Task: estimate the PBE+U result for Li3CrAl2O6 (P2_1/c).
Answer: unit cell volume 252.2 Å³ and number of formula units Z 2

Task: estimate the r²SCAN result for LaScCo4Ni2C2 (I4/mmm).
Answer: unit cell volume (20 atoms) 237.2 Å³

Q: What does SCAN give for ScGaAl2N4 (P4/mmm)?
A: The unit cell volume is 75.52 Å³, the number of atoms in the cell is 8 and the volume per atom is 9.440 Å³.

Task: estimate the r2SCANh result for A-site-ordered perovskite LaCu3Cr4O12.
Answer: unit cell volume (40 atoms) 388.4 Å³

Task: estimate the HSE result for NbVMoSi2 (Cmmm).
Answer: unit cell volume 284.5 Å³ and number of atoms in the cell 20

Q: What does HISS give for VAu3 (P4/mmm) (remark: not the ground state; doubtful)?
A: The unit cell volume is 65.88 Å³ and the number of formula units Z is 1.

Task: estimate the r²SCAN result for Ba4AsS2 (Cmcm).
Answer: unit cell volume (Z = 4) 1038 Å³

Q: What does r²SCAN give for LaNiIr (Imma)?
A: The unit cell volume is 211.2 Å³ and the number of formula units Z is 4.

Q: What does r²SCAN give for Zr5Co2Pd2 (Cmce)?
A: The unit cell volume (36 atoms) is 662.4 Å³ and the volume per atom is 18.40 Å³.

Task: estimate the r2SCAN+D4 result for AuTaBr8 (P-1).
Answer: unit cell volume (Z = 2) 647.2 Å³ and volume per atom 32.36 Å³

Q: What does PET-OMat-S (machine-learned potential) give for Hf2RuZn (P4/mmm)?
A: The unit cell volume is 70.26 Å³, the number of formula units Z is 1 and the volume per atom is 17.57 Å³.

Q: What does GGA-PBEsol give for InGaO3 (R3c)?
A: The unit cell volume (hexagonal axes, 30 atoms) is 334.5 Å³ and the volume per atom is 11.15 Å³.